First-principles data

According to r2SCAN, Cu4Au11Zn9 (space group Cmmm, #65) has a unit-cell volume of 733.0 Å³ and a number of atoms in the cell of 48.
At the r2SCAN+rVV10 level, Rb3UNp2S6 (space group C2/m, #12) shows a unit-cell volume (24 atoms) of 685.4 Å³.
At the PBEsol level, TaNbC (space group P-3m1) shows a unit-cell volume of 82.28 Å³ and a number of atoms in the cell of 6.
At the HSE06+D3 level, NaInSe2 (space group R-3m) shows a unit-cell volume (hexagonal axes, 12 atoms) of 271.1 Å³.
At the PBE level, G-phase Zr6Co7Al16 shows a unit-cell volume (116 atoms) of 1747 Å³.
According to PW91, Ti3Zr3N4 (space group Cm, #8) has a unit-cell volume of 263.9 Å³ and a number of formula units Z of 2.
According to r2SCAN, WReCo2B2 (space group Pmn21, #31) has a unit-cell volume (12 atoms) of 119.0 Å³.
At the r2SCAN+rVV10 level, MnSi8As7S8 (space group P1, #1) shows a unit-cell volume (Z = 1) of 539.0 Å³.
According to r2SCAN, KBrCl2 (space group R-3m, #166) has a unit-cell volume (hexagonal axes, Z = 3) of 345.3 Å³ and a volume per atom of 28.78 Å³.
According to r2SCAN+rVV10, Ca3Sb2O (space group Cmcm) has a unit-cell volume (24 atoms) of 601.0 Å³.
According to BEEF-vdW, Cs2K3CuBi2 (space group R3m, #160) has a unit-cell volume (hexagonal axes, Z = 3) of 1060 Å³.
At the r2SCAN level, Tb6InSi2 (space group Immm, #71) shows a unit-cell volume of 957.2 Å³ and a number of formula units Z of 4.
At the r2SCAN+D3(BJ) level, Ta2Te9 (space group C2/c, #15) shows a unit-cell volume of 1430 Å³, a number of atoms in the cell of 44 and a volume per atom of 32.49 Å³.
At the PBE+U level, BaSrTiSnO6 (space group I-4, #82) shows a unit-cell volume (20 atoms) of 272.6 Å³ and a volume per atom of 13.63 Å³.
According to PBE, K5NiP2 (space group P63/mmc) has a unit-cell volume (16 atoms) of 508.5 Å³.
According to CHGNet 0.3.0 (machine-learned potential), 4H-silicon carbide has a unit-cell volume (8 atoms) of 83.99 Å³.
According to r2SCAN, K2Zn3H8 (space group P4bm, #100) has a unit-cell volume of 352.6 Å³ and a number of formula units Z of 2.
According to r2SCAN, ErMo2Al4 (space group I4/mmm, #139) has a unit-cell volume (14 atoms) of 238.3 Å³.
According to r2SCAN+D3(BJ)-ATM, In5As4Sb (space group Imm2, #44) has a unit-cell volume of 588.1 Å³ and a number of formula units Z of 2.
According to r2SCAN, ScAu4 (space group C2/m, #12) has a unit-cell volume of 177.1 Å³, a number of formula units Z of 2 and a volume per atom of 17.71 Å³.
According to PBEsol, RuCo6Rh2 (space group Immm, #71) has a unit-cell volume (Z = 2) of 200.4 Å³.
At the r2SCAN level, CaCu(CO3)2 (space group P-1) shows a unit-cell volume (Z = 1) of 108.3 Å³.
At the r2SCAN+rVV10 level, Ba2PBr (space group R-3m, #166) shows a unit-cell volume (hexagonal axes, 12 atoms) of 442.6 Å³.
According to PET-OMAD-S (machine-learned potential), AuRhO2 (space group R-3m) has a unit-cell volume (hexagonal axes) of 149.0 Å³, a number of formula units Z of 3 and a volume per atom of 12.41 Å³.
At the LDA level, TiWCo4Ag2 (space group P-4m2) shows a unit-cell volume (Z = 1) of 99.22 Å³.
According to SCAN, Cr3Ir (space group Pm-3n, #223) has a unit-cell volume (Z = 2) of 95.43 Å³.
According to r2SCAN, La2Al2Si (space group Cmcm, #63) has a unit-cell volume of 511.6 Å³ and a number of formula units Z of 4.
At the PBEsol level, Sr2TiNbO6 (space group I4/m, #87) shows a unit-cell volume of 247.0 Å³ and a number of formula units Z of 2.
According to r2SCAN+rVV10, ZnNi2Br6 (space group P-31m) has a unit-cell volume of 215.3 Å³ and a number of formula units Z of 1.
According to PET-OMAD-S (machine-learned potential), Sc3In2YN6 (space group P-3m1, #164) has a unit-cell volume of 145.4 Å³ and a number of atoms in the cell of 12.
According to PBEsol, δ-hafnium dihydride has a unit-cell volume (Z = 4) of 102.0 Å³ and a volume per atom of 8.501 Å³.
According to PBEsol, SrFe2C2 (space group I4/mmm, #139) has a unit-cell volume (Z = 2) of 124.0 Å³.